Cs2PdF6 [Fm-3m] was studied in r2SCAN+rVV10, where its magnetic moment equals 0.00 μB/formula unit. CdZrMo2S6 [P63/m] was studied in r2SCAN meta-GGA, where its magnetic moment equals 0.00 μB/formula unit. Cd5Au [P-62m, no. 189] was studied in r2SCAN meta-GGA, where its magnetic moment equals 0.00 μB/formula unit. Co2YSb2 [I4/mmm, no. 139] was studied in r2SCAN meta-GGA, where its magnetic moment equals 1.78 μB/formula unit. Al2InAg3Te6 [I-4, no. 82] was studied in HSE06+D3, where its magnetic moment equals 0.00 μB/formula unit. Within r2SCAN meta-GGA, GaZnMn6Nb2Zr2 [P-3m1, no. 164] is found to have a magnetic moment of 0.00 μB/formula unit. Within r2SCAN meta-GGA, Bi2Cd5O8 [I4/mmm] is found to have a magnetic moment of 0.00 μB/formula unit. CsCrCl3 [Pm-3m] was studied in DFT (PBE), where its magnetic moment equals 4.0 μB/formula unit. Within r2SCAN meta-GGA, Ga3IrEu2 [P6_3/mmc, no. 194] is found to have a magnetic moment of 0.00 μB/formula unit. Hf3FeNi12 [P4/mmm] was studied in r2SCAN meta-GGA, where its magnetic moment equals 0.00 μB/formula unit. CuNaRb2Cl4 [Fddd, no. 70] was studied in DFT (PBE), where its magnetic moment equals 0.00 μB/formula unit. Sc2BiF3 [P4/nmm, no. 129] was studied in r2SCAN+rVV10 (remark: the magnetic order is undecided), where its magnetic moment equals 0.00 μB/formula unit. Within r2SCANh, Sc16Zn7SrO32 [P-43m, no. 215] is found to have a magnetic moment of 0.00 μB/formula unit. kappa-carbide AlFe3C was studied in LDA (VWN), where its magnetic moment equals 1.41 μB/formula unit. Within r2SCAN+rVV10, ZrLuSb [I4/mmm, no. 139] is found to have a magnetic moment of 0.00 μB/formula unit. VTiHf2O8 [Pmm2, no. 25] was studied in DFT-LDA (remark: another spin order may be lower), where its magnetic moment equals 0.91 μB/formula unit. Within r2SCAN+rVV10, La4CoBiSb [Cmcm] is found to have a magnetic moment of 0.00 μB/formula unit. Within DFT-LDA, SnCoCu2S4 [Fmm2, no. 42] is found to have a magnetic moment of 0.00 μB/formula unit. Mn3Br4Cl4 [C2/m, no. 12] was studied in r2SCAN+rVV10, where its magnetic moment equals 3.06 μB/formula unit. LiRhF6 [R-3] was studied in r2SCAN+D3(BJ)-ATM (remark: other calculations of this phase find no net moment), where its magnetic moment equals 2.0 μB/formula unit. Bi5Te6 [Cm, no. 8] was studied in r2SCAN+rVV10, where its magnetic moment equals 0.00 μB/formula unit. SnSe2O8 [C2/c, no. 15] was studied in r2SCAN+rVV10, where its magnetic moment equals 0.00 μB/formula unit. PtCo4Ir [P-3m1, no. 164] was studied in DFT (PBEsol) (remark: another spin order may be lower), where its magnetic moment equals 7.16 μB/formula unit. Within r2SCAN meta-GGA, FeNa3O2 [C2/m, no. 12] is found to have a magnetic moment of 0.00 μB/formula unit.